DFT results

Task: estimate the DFT-PBEsol result for α-cristobalite GeO2 in P41212.
Answer: cell volume V (Z = 4) 178.3 Å³ and volume per atom 14.86 Å³

Task: estimate the r2SCAN+rVV10 result for Li2TlLaBr6 in R3.
Answer: cell volume V (hexagonal axes, 30 atoms) 878.4 Å³

Task: estimate the r2SCAN+U result for LiCr(TeO3)2 in P3.
Answer: cell volume V 406.8 Å³ and number of formula units Z 3

Q: What does DFT-r2SCAN give for MgGa2 in Cmcm?
A: The cell volume V (Z = 4) is 218.3 Å³.

Q: What does DFT-r2SCAN give for Au6AlSi in P21?
A: The cell volume V is 287.7 Å³ and the number of atoms in the cell is 16.

Q: What does DFT-HSE06 give for YInO3 in P63cm?
A: The cell volume V is 417.9 Å³, the number of formula units Z is 6 and the volume per atom is 13.93 Å³.

Task: estimate the DFT-PBEsol result for body-centered cubic rubidium.
Answer: cell volume V (2 atoms) 172.1 Å³

Task: estimate the vdW-DF-cx result for TaTiSe4 in P-6m2.
Answer: cell volume V 125.8 Å³ and number of atoms in the cell 6

Task: estimate the DFT-PBE result for KLiTe2 in P63/mmc.
Answer: cell volume V (8 atoms) 286.5 Å³

Q: What does WC give for La2AsO2 in I4/mmm?
A: The cell volume V (Z = 2) is 210.0 Å³ and the volume per atom is 21.00 Å³.

Q: What does GFN1-xTB (tight binding) give for diamond cubic silicon?
A: The cell volume V is 175.9 Å³, the number of atoms in the cell is 8 and the volume per atom is 21.99 Å³.

Q: What does DFT-r2SCAN give for CuTiNbO5 in P21?
A: The cell volume V (Z = 2) is 219.5 Å³ and the volume per atom is 13.72 Å³.

Q: What does BEEF-vdW give for Ir3Cu in P4/mmm?
A: The cell volume V (Z = 1) is 56.49 Å³.

Task: estimate the PET-OMat-S (machine-learned potential) result for Mn6Cd2CN in P4/mmm.
Answer: cell volume V 128.3 Å³ and number of atoms in the cell 10

Task: estimate the DFT-r2SCAN result for PtGaSi in P4/nmm.
Answer: cell volume V (6 atoms) 99.90 Å³ and volume per atom 16.65 Å³

Q: What does SevenNet-l3i5 (machine-learned potential) give for ZnGe2O5 in Cmcm?
A: The cell volume V is 358.2 Å³ and the number of atoms in the cell is 32.

Q: What does rSCAN give for YCuNiP2 in I-4m2?
A: The cell volume V (Z = 2) is 144.9 Å³.

Task: estimate the MACE-MPA-0 (machine-learned potential) result for Sc4PS2 in Cmcm.
Answer: cell volume V (28 atoms) 524.7 Å³

Task: estimate the DFT-PBE result for cubic SrSnO3 in Pm-3m.
Answer: cell volume V (5 atoms) 70.94 Å³ and volume per atom 14.19 Å³

Task: estimate the PET-MAD-S 1.6+D3(BJ) (machine-learned potential) result for zinc-blende indium nitride.
Answer: cell volume V 123.6 Å³ and number of atoms in the cell 8

Q: What does DFT-PBEsol give for Ti5Pd in P4/mmm?
A: The cell volume V is 96.54 Å³, the number of formula units Z is 1 and the volume per atom is 16.09 Å³.

Q: What does PBE+D3(BJ) give for TaSnSe4 in P-3m1?
A: The cell volume V (Z = 2) is 272.3 Å³.

Q: What does DFT-PBEsol give for Y2Ni2Au in Cmmm?
A: The cell volume V (Z = 2) is 184.8 Å³.

Q: What does DFT-r2SCAN give for Ag2GaBSe2S2 in C2?
A: The cell volume V is 324.5 Å³ and the number of formula units Z is 2.

Q: What does r2SCAN+rVV10 give for CsSrI3 in Pnma?
A: The cell volume V is 917.4 Å³ and the number of formula units Z is 4.

Task: estimate the DFT-PBEsol result for CdHgZnS3 in Pmm2.
Answer: cell volume V 274.7 Å³ and number of atoms in the cell 12

Q: What does DFT-PBEsol give for Ta2O5 in Cm?
A: The cell volume V is 526.8 Å³, the number of atoms in the cell is 42 and the volume per atom is 12.54 Å³.

Q: What does DFT-PBEsol give for diindium pentatelluride in I4/m?
A: The cell volume V (14 atoms) is 464.9 Å³.

Q: What does DFT-PBE give for CoGa3 in P42/mnm?
A: The cell volume V is 255.5 Å³ and the number of formula units Z is 4.

Q: What does DFT-r2SCAN give for Ca3Rh4Ga2 in C2/m?
A: The cell volume V is 364.1 Å³ and the number of atoms in the cell is 18.

Q: What does DFT-PBEsol give for zinc-blende SiSn?
A: The cell volume V is 215.6 Å³ and the number of formula units Z is 4.

Task: estimate the PET-OMat-S (machine-learned potential) result for MoRu2 in C2/m.
Answer: cell volume V (Z = 4) 173.2 Å³